[r2SCAN meta-GGA] Bi15 Cr1 O48 Y16 (P1, triclinic) (remark: the magnetic order is undecided): maximum magnetic moment on an individual atom = 2.33 μ_B, μ_0M_s = 0.03 T, FM stabilisation energy against the most favourable competing order = 0.0 meV per magnetic atom
[r2SCAN meta-GGA] Al3 Cu2 Y2 (C2/m, monoclinic): ratio of absorption cross-section to particle volume for a small sphere suspended in water at wavelengths of 400 to 700 nm = 17 μm²/μm³, ratio of absorption cross-section to particle volume for a small sphere suspended in water at wavelengths of 700 to 1350 nm = 5.2 μm²/μm³
[r2SCAN+rVV10] a-Ga-Zn-W-O (cation ratio Ga:Zn:W = 53:33:14) (remark: a learned potential made the glass): ρ = 5.61 g cm⁻³
[r2SCAN meta-GGA] Ag4 Au3 Pd1 (C2/m, monoclinic): lightness in the CIE L*a*b* color space = 84, a* = 1, CIE b* = 10, chroma (C*ab) = 11
[r2SCAN+U+rVV10] Ca3Fe3SbSi2O14 (P321): volume per atom = 12.5 Å3/atom
[r2SCAN meta-GGA] Sr2YNbO6 (P21/c): percent expansion of the a axis for 1% volume expansion = 0.32, percent change in lattice parameter b per 1% change in volume = 0.33, percent expansion of the c axis for 1% volume expansion = 0.33
[HSE06 with spin–orbit coupling] Be1 Li1 Sb1 (P6_3mc, hexagonal): thermoelectric power of the undoped crystal parallel to the a axis at 600 K = -368 μV K⁻¹, thermoelectric power of the undoped crystal parallel to the a axis at 900 K = -268 μV K⁻¹, intrinsic Seebeck coefficient along the c axis at 600 K = 778 μV K⁻¹, intrinsic Seebeck coefficient along the c axis at 900 K = 507 μV K⁻¹
[r2SCAN meta-GGA] Br1 Ca1 Ga1 O2 (C2/m, monoclinic): Ga–O nearest-neighbor distance = 1.87 Å, Ca–O nearest-neighbor distance = 2.29 Å, Ca–Br nearest-neighbor distance = 2.99 Å
[r2SCAN+U] Cu1 K2 O7 P2 (P-42_1m, tetragonal): main component Vzz of the EFG tensor at K = -1.91 ×10²¹ V/m², ηQ(K) = 0.68, K quadrupolar coupling magnitude = 2.79 MHz, highest zero-field quadrupole resonance frequency of the K nuclei = 1.50 MHz, main component Vzz of the EFG tensor at Cu = -18.0 ×10²¹ V/m², ηQ(Cu) = 0.00
[r2SCAN+U] Sr4Mn3Ge3O15 (P63/m): PDOS(EF) of strontium 4d orbitals per eV per atom of Sr = 0.007, PDOS(EF) of manganese 3d orbitals per eV per atom of Mn = 0.55, PDOS(EF) of germanium 4s orbitals per eV per atom of Ge = 0.002, PDOS(EF) of germanium 4p orbitals per eV per atom of Ge = 0.015, PDOS(EF) of oxygen 2p orbitals per eV per atom of O = 0.11
[r2SCAN+rVV10] a-(La0.58Al0.42)2O3 (remark: a learned potential made the glass): clamped-ion relative permittivity = 3.65, ε(0) = 19.8
[r2SCAN with HSE06 band edges] Cd1 Cu2 S2 Se2 Sn1 (C2, monoclinic), cadmium-site indium, in the growth that favours it most: midgap formation energy = 0.10 eV
[r2SCAN+rVV10] vanadium nitride (001)/potassium(110) interface: work of separation W_sep = 0.710 J m⁻², work of adhesion Wad (at most 2γ_metal) = 0.265 J m⁻², equilibrium contact angle = 0 deg, metal–substrate distance = 2.61 Å
[r2SCAN meta-GGA] Mn1 Te2 Zn1 (P-4m2, tetragonal): Neel temperature = 148 K, magnetic ordering temperature in the mean-field approximation = 245 K, ΘCW = -285 K, spin wave (SW) bandwidth WSW = 26 meV, maximum spin-wave velocity = 13 km/s, minimum spin-wave velocity = 5.7 km/s
[r2SCAN with spin–orbit coupling] Al1 N3 Si1 Sr1 (P2_1, monoclinic): band gap Eg including spin-orbit coupling (r2SCAN) = 3.87 eV
[r2SCAN+D3(BJ)-ATM] Y2BiPS2 (P-4m2) (remark: doubtful): near-Fermi-level density of states (DOS, window half-width ≈ 0.4 eV) = 0.044 states/eV per atom
[r2SCAN+D3(BJ)] alpha-AgGaO2 (R-3m, rhombohedral): electron effective mass = 0.35 m0
[RPA@r2SCAN] Mo1 W5 (P4/mmm, tetragonal): E_form = 0.01 eV per atom
[r2SCAN meta-GGA] ordered Sc0.2In0.8N (I4/m, tetragonal), (100) surface, 10.9 Å film: surface electron affinity = 4.31 eV
[r2SCAN and r2SCAN+rVV10] Be1 Te4 Zn3 (I-42m, tetragonal): ordinary refractive index = 2.764, refractive index for light polarized along the c axis = 2.749
[r2SCAN meta-GGA] BaCu4SbP2 (P4/mmm): λ at the reflectance dip = 450 nm, minimum reflectance of the dip = 27 %
[GGA-PBEsol] Co1 Ni1 Sn2 Sr1 (P4/nmm, tetragonal), +0.5% biaxial strain in the (001) plane: volume per atom = 20.2 Å3/atom
[HSE06 hybrid DFT] Ag1 Cs1 S1 (Cmcm, orthorhombic): calculated direct gap Eg^dir = 3.27 eV, calculated electronic band gap Eg with SOC included = 2.95 eV
[r2SCAN meta-GGA] Ge3 Ir4 La2 Li1 (P-4m2, tetragonal): real part of the relative permittivity at 633 nm = 9.7, Im(ε) at 633 nm = 19